{"compound": "triclinic Bi4O7", "space_group": "P-1", "method": "DFT-r2SCAN", "total spin moment per formula unit [μB]": 0.00}
{"compound": "monoclinic BaWF5", "space_group": "C2/c", "method": "r2SCAN+U", "total spin moment per formula unit [μB]": 0.00}
{"compound": "LiGe", "space_group": "Cmcm", "method": "DFT-PBEsol", "total spin moment per formula unit [μB]": 0.00}
{"compound": "tetragonal KOs2O5F", "space_group": "I4_1md", "method": "r2SCAN+rVV10", "total spin moment per formula unit [μB]": 0.00}
{"compound": "monoclinic RuCo5", "space_group": "C2/m", "method": "DFT-PBEsol", "remark": "doubtful; another spin order may be lower", "total spin moment per formula unit [μB]": 7.74}
{"compound": "MnFeSi4", "space_group": "P4/mmm", "method": "WC", "total spin moment per formula unit [μB]": 0.35}
{"compound": "tetragonal PtZnGa", "space_group": "P4_2/mmc", "method": "DFT-r2SCAN", "total spin moment per formula unit [μB]": 0.00}
{"compound": "cubic Li2PdGa", "space_group": "F-43m", "method": "DFT-PBEsol", "total spin moment per formula unit [μB]": 0.00}